Computed values

When monoclinic ordered KSn0.5Ge0.5O2 (C2) is calculated with HSE06, the calculated band gap is 3.5 eV.

We ran HSE06 on the aluminum antimonide AlSb (ε_[001] = +3%, uniaxial) and found that its calculated band gap is 1.7 eV. Experimentally, unstrained AlSb (zincblende, F-43m) has a band gap of 1.65 eV.

We ran r2SCAN on rhombohedral Zn2In(BO3)Br2 (R3) and found that its calculated band gap is 3.2 eV.

We ran optB88-vdW on orthorhombic SiO2 (Ima2) (ε_[100] = -1%, uniaxial) and found that its calculated band gap is 6.2 eV. As measured, unstrained SiO2 (α-quartz, P3121) has a band gap of 8.9 eV.

We ran HSE06@PBE on trigonal ordered In0.5Al0.5N(11-20) surface (P3m1) (9.9 Å slab) and found that its calculated band gap is 2.1 eV. As measured, In0.5Al0.5N (alloy, wurtzite, P63mc) has an optical gap of 2.56 eV (film, sputtered on sapphire, degenerate n-type 10^20-10^21 cm-3, Burstein-Moss shifted).

When cubic AlB3As4 (P-43m) is calculated with HSE06, the calculated band gap is 1.6 eV.

When CsTlPo2 (I4/mcm) is calculated with HSE06, the calculated band gap is 0.5 eV.

We ran HSEsol on hexagonal magnesium indium chloride MgInCl3 (P6_3/mmc) and found that its calculated band gap is 4.5 eV.